Calculated properties

crystal	space group	method	result
K5H3F2	C2/m, monoclinic	PBEsol+D3	volume of the conventional unit cell 399.9 Å³; number of formula units Z 2
ordered Ba0.5Ca0.5V2N4	P-31m, trigonal	r²SCAN	volume of the conventional unit cell 195.0 Å³; number of atoms in the cell 14
BaAl2Se4	I422, tetragonal	HSEsol	volume of the conventional unit cell (14 atoms) 392.0 Å³; volume per atom 28.00 Å³
Ag5Cu4	Fmm2, orthorhombic	EAM (force field)	volume of the conventional unit cell 532.9 Å³; number of atoms in the cell 36
Nd11Rh4Cd9	Cmmm	r²SCAN	volume of the conventional unit cell (48 atoms) 1238 Å³
CsOsNO3	Pnma	GGA-PBEsol	volume of the conventional unit cell 487.6 Å³; number of formula units Z 4; volume per atom 20.32 Å³
ordered Mg0.5Hg0.5Te0.5Se0.5	Pm, monoclinic	PET-OMAD-S (machine-learned potential)	volume of the conventional unit cell (8 atoms) 244.7 Å³; volume per atom 30.59 Å³
ordered Mg0.5Cd0.25Zn0.25O	R3m, rhombohedral	GGA-PBEsol	volume of the conventional unit cell (hexagonal axes, 24 atoms) 248.2 Å³
chalcopyrite magnesium silicon arsenide	-	PET-OMAD-S (machine-learned potential)	volume of the conventional unit cell 374.0 Å³; number of atoms in the cell 16
ZnAg4	Immm	GGA-PBEsol	volume of the conventional unit cell 161.3 Å³; number of formula units Z 2
Hg4LaCd	P4/mmm, tetragonal	GGA-PBEsol	volume of the conventional unit cell 143.3 Å³; number of atoms in the cell 6
Zr3InN4	Pm-3m	GGA-PBE	volume of the conventional unit cell (Z = 1) 100.5 Å³; volume per atom 12.56 Å³
gallium phosphate	I-4, tetragonal	LDA	volume of the conventional unit cell 170.8 Å³; number of atoms in the cell 12; volume per atom 14.23 Å³
Ca2InSbO6	C2/m, monoclinic	GGA-PBEsol	volume of the conventional unit cell 252.6 Å³; number of formula units Z 2; volume per atom 12.63 Å³
TiAu6In	C2/m, monoclinic	GGA-PBEsol	volume of the conventional unit cell 277.5 Å³; number of formula units Z 2
Ta2V3Co	R-3m	HSE	volume of the conventional unit cell (hexagonal axes) 254.4 Å³; number of atoms in the cell 18
Y3Bi5O12	I-43m	r²SCAN	volume of the conventional unit cell 1326 Å³; number of atoms in the cell 80
V2CAs2	C2/m, monoclinic	LDA	volume of the conventional unit cell 141.1 Å³; number of formula units Z 2
Au2GaBi2	C2/m	r²SCAN	volume of the conventional unit cell 474.0 Å³; number of atoms in the cell 20; volume per atom 23.70 Å³
Sc4Ga5Si3	Cm, monoclinic	r²SCAN	volume of the conventional unit cell 424.7 Å³; number of atoms in the cell 24
Hf2Rh2Au	P4/mbm, tetragonal	r²SCAN	volume of the conventional unit cell (10 atoms) 176.1 Å³
rock-salt yttrium arsenide	-	PET-OMat-S (machine-learned potential)	volume of the conventional unit cell 198.2 Å³; number of atoms in the cell 8; volume per atom 24.77 Å³
Nb6AlSiC4	P-6m2, hexagonal	revPBE	volume of the conventional unit cell (Z = 1) 160.5 Å³
cubic BaZrO3	Pm-3m	PET-OMat-S (machine-learned potential)	volume of the conventional unit cell (Z = 1) 75.95 Å³; volume per atom 15.19 Å³
SrBi2HfO6	R3, rhombohedral	GGA-PBEsol	volume of the conventional unit cell (hexagonal axes, Z = 3) 461.8 Å³
Hf3Zr3N	R3, rhombohedral	r²SCAN	volume of the conventional unit cell (hexagonal axes) 421.9 Å³; number of formula units Z 3; volume per atom 20.09 Å³
L12 TiPd3	-	MACE-MPA-0 (machine-learned potential)	volume of the conventional unit cell (4 atoms) 60.50 Å³
SrPbHf2O6	Pmm2, orthorhombic	GGA-PBE	volume of the conventional unit cell 143.8 Å³; number of atoms in the cell 10
Y3SnAs4	Pm-3m, cubic	r²SCAN	volume of the conventional unit cell (Z = 1) 198.5 Å³
YTi2Ru3	P4/mmm, tetragonal	r²SCAN	volume of the conventional unit cell (6 atoms) 96.11 Å³
SrAl2Si2	P-3m1, trigonal	r²SCAN	volume of the conventional unit cell (5 atoms) 113.2 Å³; volume per atom 22.64 Å³
lanthanum cobaltite	R-3c, rhombohedral	HSE	volume of the conventional unit cell (hexagonal axes) 326.4 Å³; number of atoms in the cell 30; volume per atom 10.88 Å³